Computed values

Calculations on TlInS (P31m) with vdW-DF3-opt2 yield a cell volume (9 atoms) of 248.0 Å³. Calculations on Hg1 Na2 S2 (#139) with LDA yield a volume of the conventional unit cell (10 atoms) of 241.4 Å³. Calculations on Cd2 Hg1 Se3 (#156) with LDA yield a volume of the unit cell (Z = 1) of 162.9 Å³ and a volume per atom of 27.15 Å³. Calculations on ZrGe2 (P21/m) with HSE06 yield a unit-cell volume of 108.3 Å³ and a number of formula units Z of 2. With HSE06, we obtain for Al1 Mg1 Te4 Tl1 (#82) a unit-cell volume (Z = 2) of 482.4 Å³. Calculations on MgScNO (Pbcm) with OFR2 yield a unit cell volume of 195.4 Å³ and a number of formula units Z of 4. With PBEsol, we obtain for Bi4 Ca1 Mg5 (#164) a cell volume V (10 atoms) of 284.9 Å³. With r2SCAN+rVV10, we obtain for Cu1 Ge1 Te3 Y1 (#62) a cell volume V of 659.5 Å³ and a number of formula units Z of 4. Calculations on Sc5Ta3N10 (C2/m) with r2SCAN yield a conventional cell volume (36 atoms) of 435.6 Å³. Calculations on Sn2S3Te (Pm) with PBE+D3(BJ) yield a unit cell volume of 296.9 Å³, a number of formula units Z of 2 and a volume per atom of 24.74 Å³. With r2SCAN+rVV10, we obtain for K2BeC6H3 (#165) a unit cell volume of 304.6 Å³ and a number of atoms in the cell of 24. With r2SCAN, we obtain for Ba1 C6 Fe2 Sr1 (#225) (remark: doubtful) a unit cell volume of 504.0 Å³ and a number of atoms in the cell of 40.